Computed values

Calculations on Cu₂MgSnTe₄ (space group #121) with DFT (PBEsol) yield a lowest Γ-point phonon frequency excluding acoustic modes (imaginary reported as negative) of 43.79 cm-1, a mean coefficient of linear thermal expansion at T = 300 K of 6.493 ppm/K, an average Grüneisen parameter at 300 K of 0.711, a Cp at 300 K of 192.56 J/(mol K) and a S(298.15 K) of 335.60 J/(mol K).
Calculations on Sr3Pt2Bi4 (space group C2/m) with r2SCAN+rVV10 yield a hull distance of 68 meV per atom, an atomisation energy per atom of 3.90 eV/atom, a DOS(EF) of 0.32 per eV per atom, an unrenormalized Sommerfeld coefficient γ0 of 6.84 mJ/(mol K²), a volumetric mass density of 9.39 g cm⁻³ and a ΔHf (incl. SOC) of -0.712 eV/atom.
With DFT (PBEsol), we obtain for HfPd₆Sn (space group #225) a mean coefficient of linear thermal expansion at T = 300 K of 10.69 ppm/K, an average Grüneisen parameter at 300 K of 2.408, a Cp at 300 K of 197.36 J/(mol K) and a S(298.15 K) of 296.80 J/(mol K).
Calculations on Se₂SnTe₂V (space group #10) with PBEsol+DMFT (remark: not the ground state) yield a γ of 19.956 mJ/(mol K²).
With r2SCAN meta-GGA, we obtain for ZrV4B2 (space group Cmmm) a hull distance of 90 meV per atom, an atomisation energy per atom of 5.73 eV/atom, a DOS(EF) of 0.51 per eV per atom, an unrenormalized Sommerfeld coefficient γ0 of 8.47 mJ/(mol K²) and a volumetric mass density of 6.18 g cm⁻³.
Calculations on Cs₃F₉Hg₂Na (space group #164) with r2SCAN meta-GGA yield a hull distance of 0.0 meV per atom, an atomisation energy per atom of 3.12 eV/atom, a DOS(EF) of 0.18 per eV per atom, an unrenormalized Sommerfeld coefficient γ0 of 6.3 mJ/(mol K²), a volumetric mass density of 6.01 g cm⁻³ and a ΔHf (incl. SOC) of -2.320 eV/atom.
With r2SCAN meta-GGA, we obtain for Al₂Ba₆Mg (space group #71) a hull distance of 49 meV per atom, an atomisation energy per atom of 2.43 eV/atom, a DOS(EF) of 0.72 per eV per atom, an unrenormalized Sommerfeld coefficient γ0 of 15.21 mJ/(mol K²) and a volumetric mass density of 3.51 g cm⁻³.
With DFT (PBEsol), we obtain for InN₄Sc₂Y (space group #166) a Cp at 300 K of 162.88 J/(mol K), a S(298.15 K) of 153.20 J/(mol K) and an isotropically averaged refractive index n(λ → ∞) of 3.200.
With r2SCAN meta-GGA, we obtain for Al₃Mg₃RhSi₂ (space group #189) a hull distance of 60 meV per atom, an atomisation energy per atom of 3.76 eV/atom, a DOS(EF) of 0.42 per eV per atom, an unrenormalized Sommerfeld coefficient γ0 of 9.00 mJ/(mol K²) and a volumetric mass density of 3.41 g cm⁻³.
With r2SCAN meta-GGA, we obtain for CaPd3Ge2 (space group P6/mmm) a hull distance of 61 meV per atom, an atomisation energy per atom of 4.35 eV/atom, a DOS(EF) of 0.43 per eV per atom, an unrenormalized Sommerfeld coefficient γ0 of 6.12 mJ/(mol K²) and a volumetric mass density of 7.72 g cm⁻³.
Calculations on Hf₄N₄Ta (space group #87) with a learned potential, quasi-harmonic to first order, at constant pressure, without any electrons' part, on a structure that the potential relaxed and DFT didn't yield a constant-pressure heat capacity at 300 K from a machine-learning potential of 180.0 J/(mol K).
With PBEsol+DMFT, we obtain for In3Ag2Co2Sb3 (space group P3m1) (-2.4% uniaxial strain along [1-100]) a γ of 15.09 mJ/(mol K²).
With r2SCAN+U, we obtain for B₂NiO₆Sr₂ (space group #12) a 50 K vibrational entropy of 11 J/(mol K), a 100 K vibrational entropy of 50 J/(mol K), a 200 K vibrational entropy of 133 J/(mol K), a 298 K vibrational entropy of 201 J/(mol K), a 600 K vibrational entropy of 352 J/(mol K) and a 1000 K vibrational entropy of 480 J/(mol K).
Calculations on CuAl2-type NiZr₂ with r2SCAN meta-GGA yield a 50 K vibrational entropy of 10.5 J/(mol K), a 100 K vibrational entropy of 37.5 J/(mol K), a 200 K vibrational entropy of 80.4 J/(mol K), a 298 K vibrational entropy of 108.3 J/(mol K), a 600 K vibrational entropy of 159.3 J/(mol K) and a 1000 K vibrational entropy of 197.4 J/(mol K).
With r2SCAN meta-GGA, we obtain for BaPd₃Sn (space group #74) a hull distance of 35 meV per atom, an atomisation energy per atom of 4.15 eV/atom, a DOS(EF) of 0.43 per eV per atom, an unrenormalized Sommerfeld coefficient γ0 of 5.10 mJ/(mol K²), a volumetric mass density of 7.94 g cm⁻³ and a ΔHf (incl. SOC) of -0.627 eV/atom.
With r2SCAN meta-GGA, we obtain for Cu₅Ni₂Zn₅ (space group #12) a hull distance of 35 meV per atom, an atomisation energy per atom of 3.12 eV/atom, a DOS(EF) of 0.39 per eV per atom, an unrenormalized Sommerfeld coefficient γ0 of 10.9 mJ/(mol K²) and a volumetric mass density of 8.77 g cm⁻³.
Calculations on MnPd₆Pt₂ (space group #12) with r2SCAN meta-GGA yield a hull distance of 24 meV per atom, an atomisation energy per atom of 4.54 eV/atom, a DOS(EF) of 1.39 per eV per atom, an unrenormalized Sommerfeld coefficient γ0 of 29.61 mJ/(mol K²), a volumetric mass density of 13.39 g cm⁻³ and a ΔHf (incl. SOC) of -0.188 eV/atom.
With r2SCAN meta-GGA, we obtain for AuGe₂In₃Yb₃ (space group #189) a hull distance of 0.0 meV per atom, an atomisation energy per atom of 3.43 eV/atom, a DOS(EF) of 0.39 per eV per atom, an unrenormalized Sommerfeld coefficient γ0 of 8.19 mJ/(mol K²), a volumetric mass density of 9.75 g cm⁻³ and a ΔHf (incl. SOC) of -0.721 eV/atom.
Calculations on O₃PdRh (space group #65) with r2SCAN meta-GGA yield a hull distance of 82 meV per atom, an atomisation energy per atom of 4.34 eV/atom, a DOS(EF) of 0.28 per eV per atom, an unrenormalized Sommerfeld coefficient γ0 of 3.35 mJ/(mol K²) and a volumetric mass density of 7.64 g cm⁻³.
With r2SCAN+rVV10, we obtain for Ge₃₂As₃₈Te₃₀ glass (remark: a learned potential made the glass) a S_vib(300 K) of 4.94 k_B per atom and an energy of zero-point motion of 25.4 meV per atom.
With r2SCAN meta-GGA, we obtain for Ag₅CaGa₇ (space group #44) a hull distance of 72 meV per atom, an atomisation energy per atom of 2.89 eV/atom, a DOS(EF) of 0.27 per eV per atom, an unrenormalized Sommerfeld coefficient γ0 of 8.2 mJ/(mol K²) and a volumetric mass density of 7.50 g cm⁻³.
Calculations on Sc4Mg3Ag (space group P4/mmm) with r2SCAN meta-GGA yield a hull distance of 5 meV per atom, an atomisation energy per atom of 3.11 eV/atom, a DOS(EF) of 0.75 per eV per atom, an unrenormalized Sommerfeld coefficient γ0 of 14.08 mJ/(mol K²) and a volumetric mass density of 3.35 g cm⁻³.
With r2SCAN meta-GGA, we obtain for Ba₂NbO₆Ta (space group #225) a hull distance of 18 meV per atom, an atomisation energy per atom of 6.69 eV/atom, a DOS(EF) of 0.29 per eV per atom, an unrenormalized Sommerfeld coefficient γ0 of 6.8 mJ/(mol K²), a volumetric mass density of 7.77 g cm⁻³ and a ΔHf (incl. SOC) of -3.139 eV/atom.
Calculations on C₂GaHf₃ (space group #194) with r2SCAN meta-GGA yield a hull distance of 0.0 meV per atom, an atomisation energy per atom of 7.15 eV/atom, a DOS(EF) of 0.20 per eV per atom, an unrenormalized Sommerfeld coefficient γ0 of 2.82 mJ/(mol K²), a volumetric mass density of 11.61 g cm⁻³ and a ΔHf (incl. SOC) of -0.955 eV/atom.
Calculations on La2MoO6 (space group P21/c) with r2SCAN meta-GGA yield a 50 K vibrational entropy of 22.5 J/(mol K), a 100 K vibrational entropy of 63.9 J/(mol K), a 200 K vibrational entropy of 143.1 J/(mol K), a 298 K vibrational entropy of 208.8 J/(mol K), a 600 K vibrational entropy of 346.5 J/(mol K) and a 1000 K vibrational entropy of 456.3 J/(mol K).
With r2SCAN meta-GGA, we obtain for Cr₃Ga (space group #223) an atomisation energy per atom of 3.33 eV/atom, a DOS(EF) of 0.41 per eV per atom, an unrenormalized Sommerfeld coefficient γ0 of 3.88 mJ/(mol K²) and a volumetric mass density of 6.53 g cm⁻³.
With r2SCAN+rVV10, we obtain for Ag₂Br₅Na₂ (space group #46) a hull distance of 65 meV per atom, an atomisation energy per atom of 2.72 eV/atom, a DOS(EF) of 0.36 per eV per atom, an unrenormalized Sommerfeld coefficient γ0 of 7.56 mJ/(mol K²) and a volumetric mass density of 4.35 g cm⁻³.
Calculations on Be₂SeTe (space group #122) with DFT (PBEsol) yield a lowest Γ-point phonon frequency excluding acoustic modes (imaginary reported as negative) of 109.4 cm-1, a direction-averaged optical dielectric constant of 6.960, a mean coefficient of linear thermal expansion at T = 300 K of 6.976 ppm/K, an average Grüneisen parameter at 300 K of 0.834, a Cp at 300 K of 81.16 J/(mol K) and a S(298.15 K) of 96.84 J/(mol K).
With r2SCAN meta-GGA, we obtain for Cu₂F₃ (space group #15) a hull distance of 112 meV per atom, an atomisation energy per atom of 3.62 eV/atom, a DOS(EF) of 0.29 per eV per atom, an unrenormalized Sommerfeld coefficient γ0 of 3.40 mJ/(mol K²) and a volumetric mass density of 5.16 g cm⁻³.
Calculations on L21 InNi₂U with r2SCAN meta-GGA yield a hull distance of 103 meV per atom, an atomisation energy per atom of 4.46 eV/atom, a DOS(EF) of 1.21 per eV per atom, an unrenormalized Sommerfeld coefficient γ0 of 11.36 mJ/(mol K²), a volumetric mass density of 11.42 g cm⁻³ and a ΔHf (incl. SOC) of -0.200 eV/atom. In experiments on it, the Sommerfeld coefficient is 44.8 mJ/(mol K²) (MnCu2Al type, low-temperature C/T, lowest T or extrapolated to 0 K).
With PBEsol+DMFT, we obtain for Al₆MoRu₂ (space group #69) a γ of 15.750 mJ/(mol K²).
Calculations on CdHgSe₂ (space group #160) with r2SCAN+rVV10 yield a 50 K vibrational entropy of 48.0 J/(mol K), a 100 K vibrational entropy of 92.4 J/(mol K), a 200 K vibrational entropy of 152.4 J/(mol K), a 298 K vibrational entropy of 190.0 J/(mol K), a 600 K vibrational entropy of 258.8 J/(mol K) and a 1000 K vibrational entropy of 309.6 J/(mol K).